Within the Bethe-Salpeter equation (on r²SCAN's bands), Na₂SnTeO₆ (P2₁/c) is found to have a BSE binding energy of the lowest singlet exciton of 0.385 eV, a splitting between the lowest singlet and the first non-dark singlet of 385 meV and a singlet–triplet energy gap ΔEST of 83.2 meV.